Task: estimate the r2SCAN result for Ti2V2C3 (C2/m).
Answer: enthalpy of formation -0.82 eV/atom

Task: estimate the HSE06 result for CuFeAlO4 (P2_1).
Answer: ion-clamped dielectric constant 4.47, real part of the refractive index 2.11, Δn 0.089, normal-incidence reflectance below the band gap 0.128 and electronic polarizability 8.89 Å³ per formula unit

Task: estimate the r2SCAN result for SnSiF6 (C2/c) (T/K = 300).
Answer: a-axis κph within one 100 nm crystallite 1.1 W m-1 K-1, intragranular κ_lat along the b axis (grain size 100 nm) 0.78 W m-1 K-1 and grain-interior phonon thermal conductivity parallel to c at 100 nm grain size 1.0 W m-1 K-1

Q: What does r2SCAN give for Ti5Co4Zn (P4/mmm)?
A: The ωp is 2.57 eV, the root-mean-square Fermi velocity is 2.32 ×10⁵ m/s, the resistivity–mean free path product (ρλ) is 20.9 ×10⁻¹⁶ Ω m², the min. plasma freq. is 0.61 eV, the ħω_p (max) is 3.12 eV and the resistivity–mean free path product along the best axis is 14.5 ×10⁻¹⁶ Ω m².